Computed values

r2SCAN+U run on Mn2F5 [#15] finished: formation energy = -2.81 eV/atom
SevenNet-l3i5 (machine-learned potential) run on BiSn2Pd6Ni3 [#156] finished: volume = 15.9 Å³/atom
r2SCAN meta-GGA run on Al2Li2SSe3 [#5] finished: density = 3.135 g/cm³, mean distance to the nearest neighbour = 2.362 Å, lattice constant a = 12.02 Å, lattice constant b = 5.826 Å, lattice constant c = 5.768 Å, β of the conventional cell = 118.0 °
DD-RSH-CAM run on alpha-Ti4Bi2O11, hydrogen in an interstitial position finished: transition level above valence band (+1/0) = 3.90 eV, transition level above valence band (0/-1) = 4.27 eV
SevenNet-0 (machine-learned potential) run on Ni3Hf5 [#123] finished: bulk modulus = 129 GPa
HSE06+BSE run on AgAuCl4 [C2/m] finished: binding energy of the lowest direct exciton = 0.800 eV, energy of the lowest bright exciton = 1.364 eV, onset of strong absorption (10 per μm) = 1.405 eV
r2SCAN+rVV10 run on Cd2SrRb2S4 [#12] finished: electrons per atom (filled shells, Rb 4p) = 6.0, band centre from the valence band top (filled shells, Rb 4p) = -10.42 eV, electrons per atom (filled shells, Cd 4d) = 10, band centre from the valence band top (filled shells, Cd 4d) = -7.90 eV, electrons per atom (filled shells, S 3p) = 5.3, band centre from the valence band top (filled shells, S 3p) = -1.53 eV
r2SCAN meta-GGA run on Zr3O [#167], evaluated at temperature T = 300 K finished: cubic forces at classical thermal displacements percent of harmonic = 13, four phonon percent of heat carrying phonons scattering = 4, tunnelling percent of conductivity = 1